{"formula": "monoclinic CsBeAs", "sg": "C2/m", "xc": "r2SCAN", "average of the 5 shortest interatomic distances from the Be site [Å]": 2.243}